Computed values

Within r2SCAN meta-GGA, Ti$_{12}$Ga$_3$Al (P4/mmm, tetragonal) is found to have an Al-site V$_{zz}$ of -0.27 ×10²¹ V/m², an EFG asymmetry (Al) of 0.00, an absolute value of the nuclear quadrupole coupling constant of aluminum of 0.955 MHz and a position of the highest-frequency peak in the aluminum NQR spectrum of 0.286 MHz.

Cs3CoCl7 (P21/c) was studied in r²SCAN+U+rVV10, where its Co-site V$_{zz}$ equals 12.5 ×10²¹ V/m², its EFG asymmetry (Co) equals 0.14, its absolute value of the nuclear quadrupole coupling constant of cobalt equals 127 MHz and its position of the highest-frequency peak in the cobalt NQR spectrum equals 27.1 MHz.

Within r2SCAN meta-GGA, Ba$_2$Rh$_3$PtSb$_4$ (P-4m2, tetragonal) is found to have a Ba-site V$_{zz}$ of 0.82 ×10²¹ V/m², an EFG asymmetry (Ba) of 0.63, an absolute value of the nuclear quadrupole coupling constant of barium of 4.69 MHz and a position of the highest-frequency peak in the barium NQR spectrum of 2.49 MHz.

Within r2SCAN meta-GGA, AgCuHfSe$_3$ (Cmcm, orthorhombic) is found to have a Hf-site V$_{zz}$ of 11.7 ×10²¹ V/m², an EFG asymmetry (Hf) of 0.25, an absolute value of the nuclear quadrupole coupling constant of hafnium of 950 MHz and a position of the highest-frequency peak in the hafnium NQR spectrum of 202 MHz.

BaYBS$_4$ (P2$_1$/m, monoclinic) was studied in r2SCAN meta-GGA, where its Ba-site V$_{zz}$ equals 7.29 ×10²¹ V/m², its EFG asymmetry (Ba) equals 0.16, its absolute value of the nuclear quadrupole coupling constant of barium equals 41.6 MHz, its position of the highest-frequency peak in the barium NQR spectrum equals 20.9 MHz, its Y-site V$_{zz}$ equals -5.93 ×10²¹ V/m² and its EFG asymmetry (Y) equals 1.

Within r²SCAN+rVV10, Rb$_3$CaHg$_2$Cl$_9$ (P-3m1, trigonal) is found to have a Ca-site V$_{zz}$ of 0.028 ×10²¹ V/m², an EFG asymmetry (Ca) of 0.00, an absolute value of the nuclear quadrupole coupling constant of calcium of 0.028 MHz and a position of the highest-frequency peak in the calcium NQR spectrum of 0.006 MHz.

Mg$_{16}$GaAl$_{12}$ (I-43m, cubic) was studied in r2SCAN meta-GGA, where its Ga-site V$_{zz}$ equals 0.00 ×10²¹ V/m², its Al-site V$_{zz}$ equals 0.17 ×10²¹ V/m², its EFG asymmetry (Al) equals 0.62, its absolute value of the nuclear quadrupole coupling constant of aluminum equals 0.586 MHz and its position of the highest-frequency peak in the aluminum NQR spectrum equals 0.165 MHz.

Y$_2$ZrP$_3$ (I4/mmm, tetragonal) was studied in r2SCAN meta-GGA, where its Y-site V$_{zz}$ equals 1.98 ×10²¹ V/m², its EFG asymmetry (Y) equals 0.00, its Zr-site V$_{zz}$ equals -5.97 ×10²¹ V/m², its EFG asymmetry (Zr) equals 0.00, its absolute value of the nuclear quadrupole coupling constant of zirconium equals 25.4 MHz and its position of the highest-frequency peak in the zirconium NQR spectrum equals 7.62 MHz.

BaSr$_2$Y$_6$O$_{12}$ (P-6, hexagonal) was studied in r2SCAN meta-GGA, where its Ba-site V$_{zz}$ equals 26.1 ×10²¹ V/m², its EFG asymmetry (Ba) equals 0.00, its absolute value of the nuclear quadrupole coupling constant of barium equals 149 MHz and its position of the highest-frequency peak in the barium NQR spectrum equals 74.4 MHz.

Ta2WSeS5 (Cm) was studied in r²SCAN+rVV10, where its Ta-site V$_{zz}$ equals -14.8 ×10²¹ V/m², its EFG asymmetry (Ta) equals 0.26, its absolute value of the nuclear quadrupole coupling constant of tantalum equals 1136 MHz, its position of the highest-frequency peak in the tantalum NQR spectrum equals 242 MHz, its W-site V$_{zz}$ equals -17.1 ×10²¹ V/m² and its EFG asymmetry (W) equals 0.01.

SbSiSe$_3$ (R-3, rhombohedral) was studied in r²SCAN+rVV10, where its Se-site V$_{zz}$ equals 16.4 ×10²¹ V/m² and its EFG asymmetry (Se) equals 0.34.

C$_{14}$H$_{11}$BrClNO (P-1, triclinic) was studied in r²SCAN+rVV10, where its Cl-site V$_{zz}$ equals 35.1 ×10²¹ V/m², its EFG asymmetry (Cl) equals 0.10, its absolute value of the nuclear quadrupole coupling constant of chlorine equals 69.4 MHz and its position of the highest-frequency peak in the chlorine NQR spectrum equals 34.8 MHz.